Computed values

Task: estimate the DFT (r2SCAN) result for LiHfPtIn (F4̄3m, cubic).
Answer: total magnetic moment 0.00 μB/formula unit

Q: What does DFT (r2SCAN) give for K₂Ba₁₃S₁₄ (I4/m, tetragonal)?
A: The magnetic moment is 0.00 μB per formula unit.

Task: estimate the DFT (r2SCAN) result for Ti₂Ta₆W (P3̄m1, trigonal).
Answer: net moment per formula unit 0.00 μB

Q: What does DFT (r2SCAN) give for PrZn₃MnN₄ (P1̄, triclinic) (remark: 4f moments left out)?
A: The magnetic moment is 0.00 μB/formula unit.

Q: What does DFT (r2SCAN) give for CeCu₄Al (Cmmm, orthorhombic)?
A: The magnetic moment is 0.00 μB per formula unit.

Q: What does r2SCAN+rVV10 give for Sb₂B₉N₉HBr₃ (C2, monoclinic)?
A: The net moment is 0.00 μB/formula unit.

Q: What does r2SCAN+rVV10 give for Mg4SnO5 (P4mm)?
A: The net moment is 0.00 μB/formula unit.

Q: What does r2SCAN+U give for tetragonal molybdenum dioxide?
A: The magnetic moment is 2.00 μB/formula unit.